DFT results

[PBEsol+DMFT at 300 K with a fixed double counting] Nb₂Fe₃Si (space group P6₃/mmc, #194), double counting: fixed, kelvin: 300: magnetic-ion share of the DMFT DOS at the gap edge where that share is smaller (0 if gapless or if a wide band sets the gap) = 0.0 %
[PBEsol] ScAlN2 (space group P-4m2): enthalpy of formation = -1.51 eV/atom
[PBEsol] Sc2InYN4 (space group R-3m): isotropic shear modulus μ (Hill approximation) = 120.0 GPa, isotropic Young's modulus in the Voigt–Reuss–Hill (VRH) scheme = 297.7 GPa, elastic stiffness coefficient c11 = 370.8 GPa, elastic stiffness coefficient c12 = 109.0 GPa, elastic stiffness coefficient c13 = 98.62 GPa
[r2SCAN with independent particles and r2SCAN's gap] Th(CN₂)₂ (space group I4/mmm, #139), gap: own, wavelength: 589, thickness: 500: electronic contribution to the relative permittivity at the independent-particle level = 5.09
[r2SCAN+rVV10] U2BiSb (space group R-3m): exothermicity of the reaction with ice = 3.18 eV per molecule
[r2SCAN] Y₂MgAl₃ (space group R3̄m, #166): mean atomic volume = 21.4 Å3/atom
[PBE] Co₂AsI(112̄0) (space group P6̄m2, #187), t_film = 7.2 Å (remark: doubtful: it includes the strain energy of another functional's geometry): surface formation energy = 0.34 J/m²
[r2SCAN] ScNiC₂ (space group P4/nmm, #129): density = 5.22 g/cm3, energy above the convex hull of competing phases = 19 meV atom⁻¹, E_coh per atom = 6.35 eV/atom, total DOS at the Fermi energy = 0.42 per eV per atom
[r2SCAN] C3H (space group P63/mcm): magnetic moment per atom = 0.00 Bohr magnetons per atom
[PBEsol] Sc₂Ta₄O₂Se₁₁ (space group P1̄, #2): mean atomic volume = 22.6 Å3/atom
[vdW-DF-cx] CuPt-ordered GaAlAs2 (space group R3m): effective mass of electrons = 0.06 mₑ
[r2SCAN] Sr6HgRe12O48 (space group P422), gap: HSE06, wavelength: 420, thickness: 500: calculated EP at the smallest direct gap = 0.05 eV
[r2SCAN+rVV10] RbCu₃O₄ (space group P4/mmm, #123): density = 4.58 g/cm3, energy above the convex hull of competing phases = 56 meV atom⁻¹, E_coh per atom = 4.00 eV/atom
[r2SCAN+rVV10] AcOsN₃ (space group Pm3̄m, #221): magnetic moment per atom = 0.00 Bohr magnetons per atom
[HSE06, on the structure from r2SCAN, of the electrons alone, at long wavelengths] CsClO₂ (space group Cmcm, #63): HSE06-calculated refractive-index anisotropy Δn = 0.165, index of refraction calculated with HSE06 = 1.559
[PBEsol] NaCl-type LaTe, -3% equibiaxial strain in (111): cell parameter a = 6.369 Å, density = 6.880 g/cm3, mean nearest-neighbor separation = 3.184 Å, min. La–1NN distance = 3.184 Å, first-shell La bond distance (max.) = 3.184 Å, relative change in the (111) interplanar spacing = 4.753 %; vs measured: unstrained LaTe (NaCl structure, Fm-3m): a = 6.43 Å (X-ray powder diffraction); unstrained LaTe (cubic, Fm-3m): density 6.68 g/cm³ (theoretical density)
[r2SCAN+rVV10] brannerite (UTi₂O₆) (remark: the magnetic order is undecided): magnetic moment per atom = 0.22 Bohr magnetons per atom
[PBE0@PBE] SrGaGeH (space group P3m1), +2% biaxial strain in the (0001) plane: calculated Eg^dir = 1.217 eV
[PBEsol] LaCuAs₂ (space group P4/nmm, #129): density = 7.260 g/cm3, mean nearest-neighbor separation = 2.701 Å, cell parameter a = 3.976 Å, c-axis length = 10.19 Å, mean distance d_avg of the 12 nearest atoms from the La site = 3.171 Å
[r2SCAN] K₂NaIrO₆ (space group Fm3̄m, #225): calculated smallest direct gap = 0.48 eV
[PBE] ZrNbCH (space group P3̄m1, #164): magnetic moment per atom = 0.00 Bohr magnetons per atom
[r2SCAN] Li₃Au₃GeSb₂ (space group Imm2, #44): width of the transparency window above the lowest plasmon = 0.00 eV, spectral bandwidth of optical hyperbolicity = 0.00 eV, CIELAB chroma = 36, CIELAB L* = 89, CIELAB red–green component = -8, colour coordinate b* = 36
[r2SCAN+rVV10] CuBS₂ (space group I4̄2d, #122): m*_DOS,e = 0.47 mₑ, lightest principal electron mass = 0.37 mₑ, maximum directional electron effective mass = 0.77 mₑ, vertical energy gap from the conduction band edge to the next band up = 1.22 eV, m*_DOS,h = 0.91 mₑ, effective hole mass mh* along the direction of smallest mass = 0.87 mₑ
[isotropic Eliashberg theory in PBEsol] PtSbSe (space group P2₁3, #198): superconducting critical temperature Tc from the isotropic Eliashberg equations = 0.6 K